First-principles data

formula; symmetry; theory; result
MnBaS₂; P4/nmm; r²SCAN+rVV10; "conduction-band density-of-states effective mass 1.5 m_e; effective conduction band density of states (300 K) 4.8e+19 cm^-3; energy separation to the next conduction band of the same spin 0.02 eV; effective mass of holes 0.73 m_e; hole density-of-states effective mass 1.4 m_e; valence-band effective DOS at 300 K 4.4e+19 cm^-3"
Rb2SrZn2S4; C2/m; r²SCAN+rVV10; "conduction-band density-of-states effective mass 0.31 m_e; effective conduction band density of states (300 K) 4.3e+18 cm^-3; energy offset of the second conduction band from the first 0.49 eV; effective mass of holes 1.2 m_e; hole density-of-states effective mass 2.8 m_e; valence-band effective DOS at 300 K 1.2e+20 cm^-3"
BaLaGa3O7; Cmm2; r²SCAN; "conduction-band density-of-states effective mass 0.40 m_e; effective conduction band density of states (300 K) 6.3e+18 cm^-3; energy offset of the second conduction band from the first 1.34 eV; effective mass of holes 8.7 m_e; hole density-of-states effective mass 12 m_e; valence-band effective DOS at 300 K 1e+21 cm^-3"
Ni3Pa2O8; C2/m; r²SCAN+U; "conduction-band density-of-states effective mass 13 m_e; effective conduction band density of states (300 K) 1.2e+21 cm^-3; energy separation to the next conduction band of the same spin 0.00 eV; effective mass of holes 14 m_e; hole density-of-states effective mass 12 m_e; valence-band effective DOS at 300 K 1e+21 cm^-3"
C₁₀H₂₄CoN₂O₁₆S₂; P1̄; r²SCAN+U+rVV10; "conduction-band density-of-states effective mass 6.0 m_e; effective conduction band density of states (300 K) 3.7e+20 cm^-3; energy separation to the next conduction band of the same spin 0.01 eV; opposite-spin CB edge relative to the overall CB minimum 0.00 eV; effective mass of holes 8.5 m_e; hole density-of-states effective mass 7.1 m_e"
ZnPtTeO6; P-31c; r²SCAN; "conduction-band density-of-states effective mass 0.40 m_e; effective conduction band density of states (300 K) 6.3e+18 cm^-3; energy offset of the second conduction band from the first 0.99 eV; effective mass of holes 3.3 m_e; hole density-of-states effective mass 11 m_e; valence-band effective DOS at 300 K 9.7e+20 cm^-3"
C₈H₁₄O₁₂Sr₂; P2₁/c; r²SCAN+rVV10; "conduction-band density-of-states effective mass 5.1 m_e; effective conduction band density of states (300 K) 2.9e+20 cm^-3; energy offset of the second conduction band from the first 0.00 eV; effective mass of holes 12 m_e; hole density-of-states effective mass 12 m_e; valence-band effective DOS at 300 K 1.1e+21 cm^-3"
HgAg₂GeSe₂S₂; Fmm2; r²SCAN+rVV10; "conduction-band density-of-states effective mass 0.064 m_e; effective conduction band density of states (300 K) 4.1e+17 cm^-3; energy offset of the second conduction band from the first 2.39 eV; effective mass of holes 0.75 m_e; hole density-of-states effective mass 2.0 m_e; valence-band effective DOS at 300 K 7.3e+19 cm^-3"
In₂GeI₈; C2/m; r²SCAN+rVV10; "conduction-band density-of-states effective mass 0.67 m_e; effective conduction band density of states (300 K) 1.4e+19 cm^-3; energy offset of the second conduction band from the first 0.37 eV; effective mass of holes 1.4 m_e; hole density-of-states effective mass 1.9 m_e; valence-band effective DOS at 300 K 6.8e+19 cm^-3"
LiNaCO₃; P6̄; r²SCAN; "conduction-band density-of-states effective mass 0.68 m_e; effective conduction band density of states (300 K) 1.4e+19 cm^-3; energy offset of the second conduction band from the first 0.47 eV; effective mass of holes 12 m_e; hole density-of-states effective mass 9.4 m_e; valence-band effective DOS at 300 K 7.2e+20 cm^-3"
NaRbTeF₆; P312; r²SCAN; "conduction-band density-of-states effective mass 1.5 m_e; effective conduction band density of states (300 K) 4.5e+19 cm^-3; energy offset of the second conduction band from the first 0.90 eV; effective mass of holes 15 m_e; hole density-of-states effective mass 17 m_e; valence-band effective DOS at 300 K 1.8e+21 cm^-3"
Cs₄PoS; P4/mmm; r²SCAN+rVV10; "conduction-band density-of-states effective mass 0.34 m_e; effective conduction band density of states (300 K) 5.1e+18 cm^-3; energy offset of the second conduction band from the first 0.64 eV; effective mass of holes 3.3 m_e; hole density-of-states effective mass 5.0 m_e; valence-band effective DOS at 300 K 2.8e+20 cm^-3"
FeMnLi₄O₆; C2; r²SCAN+U; "conduction-band density-of-states effective mass 5.5 m_e; effective conduction band density of states (300 K) 3.2e+20 cm^-3; energy separation to the next conduction band of the same spin 1.19 eV; effective mass of holes 3.1 m_e; hole density-of-states effective mass 5.6 m_e; valence-band effective DOS at 300 K 3.3e+20 cm^-3"
MoDyO₄F; P2₁/c; r²SCAN; "conduction-band density-of-states effective mass 6.1 m_e; effective conduction band density of states (300 K) 3.8e+20 cm^-3; energy offset of the second conduction band from the first 0.00 eV; effective mass of holes 3.5 m_e; hole density-of-states effective mass 4.5 m_e; valence-band effective DOS at 300 K 2.4e+20 cm^-3"
Nb₃TeI₇; P3m1; r²SCAN+rVV10; "conduction-band density-of-states effective mass 1.2 m_e; effective conduction band density of states (300 K) 3.3e+19 cm^-3; energy offset of the second conduction band from the first 0.79 eV; effective mass of holes 4.5 m_e; hole density-of-states effective mass 7.3 m_e; valence-band effective DOS at 300 K 4.9e+20 cm^-3"
AuK₂SbCl₆; P1; r²SCAN+rVV10; "conduction-band density-of-states effective mass 1.6 m_e; effective conduction band density of states (300 K) 5e+19 cm^-3; energy offset of the second conduction band from the first 0.56 eV; effective mass of holes 2.0 m_e; hole density-of-states effective mass 4.4 m_e; valence-band effective DOS at 300 K 2.3e+20 cm^-3"